With r²SCAN, we obtain for Hf4Ni3Cu (space group #6) a unit cell volume (8 atoms) of 129.8 Å³.

With r²SCAN, we obtain for Tl2CuF4 (space group #12) a unit-cell volume of 235.5 Å³, a number of formula units Z of 2 and a volume per atom of 16.82 Å³.

With MACE-MPA-0 (machine-learned potential), we obtain for Hf3TiNb2N6 (space group #164) a unit cell volume of 133.7 Å³, a number of formula units Z of 1 and a volume per atom of 11.14 Å³.

With r²SCAN, we obtain for Mg2Pd5Sn (space group #55) a unit cell volume (16 atoms) of 253.0 Å³.

With mBEEF, we obtain for YNb2Ge2 (space group #139) a cell volume (Z = 2) of 192.4 Å³.

Calculations on Fe8Al (space group #139) with r²SCAN yield a unit cell volume of 214.2 Å³ and a number of formula units Z of 2.

Calculations on rocksalt zirconium nitride with PET-MAD-S 1.6 (machine-learned potential) yield a unit cell volume of 97.31 Å³ and a number of atoms in the cell of 8.

With PET-OMat-S (machine-learned potential), we obtain for FeNi2Cu (space group #123) a unit cell volume of 44.78 Å³ and a number of atoms in the cell of 4.

Calculations on MgHf2C (space group #166) with optB88-vdW yield a cell volume (hexagonal axes) of 215.9 Å³ and a number of atoms in the cell of 12.

With PBEsol, we obtain for TaRuVN3 (space group #143) a cell volume (Z = 2) of 122.7 Å³ and a volume per atom of 10.22 Å³.

Calculations on TiZrSi4 (space group #38) with PET-OMat-S (machine-learned potential) yield a unit cell volume of 187.3 Å³ and a number of formula units Z of 2.

Calculations on Y2Ru3Ge5 (space group #72) with r2SCAN+rVV10 yield a volume of the unit cell (Z = 4) of 694.8 Å³.